compound; symmetry; method; remark; result
L10 AlTi; -; HSEsol; -; "unit cell volume 31.39 Å³; number of formula units Z 1; volume per atom 15.70 Å³"
TiSi; Cmmm; PET-MAD-S 1.6 (machine-learned potential); -; "unit cell volume 58.02 Å³; number of formula units Z 2"
Rb6O; C2/m; optB86b-vdW; -; "unit cell volume 840.6 Å³; number of atoms in the cell 14"
GeSiS; P-1; r2SCAN+rVV10; -; "unit cell volume 1743 Å³; number of atoms in the cell 78"
CdHg2Zn2Se5; R3m; DFT-r2SCAN; -; "unit cell volume (hexagonal axes) 797.5 Å³; number of formula units Z 3"
Sr2GeSi2O8; P4bm, No. 100; SevenNet-l3i5 (machine-learned potential); -; unit cell volume (26 atoms) 354.1 Å³
AgAu3Sn; Cm; DFT-r2SCAN; -; unit cell volume (Z = 2) 185.9 Å³
beta-acetonitrile (C2H3N); Cmc21; DFT (LDA); -; unit cell volume (24 atoms) 198.7 Å³
Mn2CdSSe2; Imm2, No. 44; MACE-MPA-0 (machine-learned potential); not the ground state; unit cell volume (12 atoms) 316.5 Å³
PtHfS3Te; P3m1, No. 156; r2SCAN+rVV10; -; "unit cell volume 137.5 Å³; number of atoms in the cell 6; volume per atom 22.92 Å³"
GaNi7As2; I4/mmm, No. 139; MACE-MPA-0 (machine-learned potential); -; "unit cell volume (20 atoms) 255.2 Å³; volume per atom 12.76 Å³"
Rb2H2SSe; Pm, No. 6; DFT-PBEsol; -; "unit cell volume 161.3 Å³; number of formula units Z 1"
YHBrI; P6_3mc, No. 186; r2SCAN+D3(BJ); -; "unit cell volume 195.1 Å³; number of atoms in the cell 8; volume per atom 24.38 Å³"
V3H; C2/m; DFT-r2SCAN; -; "unit cell volume 169.9 Å³; number of formula units Z 4"
RbCH4; Pnma, No. 62; r2SCAN+rVV10; -; unit cell volume (Z = 4) 566.2 Å³
La5Th3Sb8; R-3m; r2SCAN+rVV10; -; "unit cell volume (hexagonal axes) 1615 Å³; number of atoms in the cell 48; volume per atom 33.64 Å³"